Simulation summary

- tetragonal Y$_{3}$Co$_{4}$B$_{4}$C$_{3}$ in #139: r2SCAN meta-GGA reflectance at a wavelength of 450 nm 51 %, reflectance at a wavelength of 550 nm 51 %, reflectance at a wavelength of 633 nm 53 %, reflectance at a wavelength of 650 nm 52 %
- tetragonal LaFeIrGe$_{2}$ in #119: r2SCAN meta-GGA V$_{zz}$ at the Ge nucleus 8.12 ×10²¹ V/m², EFG asymmetry parameter η at the Ge site 0.24, magnitude of the Ge quadrupole coupling constant 38.5 MHz, highest-frequency Ge NQR line 6.39 MHz
- orthorhombic MoO(PO$_{4}$) in #62: r2SCAN+U electron density-of-states effective mass 2.3 m0, effective DOS N$_{c}$ (T = 300 K) 8.6e+19 cm⁻³, ΔE to next CB (same spin) 0.19 eV, hole effective mass m$_{h}$* 6.5 m0, valence-band density-of-states effective mass 8.0 m0, valence-band effective DOS at 300 K 5.6e+20 cm⁻³
- C7H9N in C2/c: HSE06+BSE exciton binding energy (lowest direct state) 2.661 eV, E$_{X}$ (lowest bright state) 3.661 eV